Compound  Space group  Method  DOS at E_F [per eV per atom]
sodium americium sulfide Na2AmS3  C2/m, #12  r2SCAN  0.27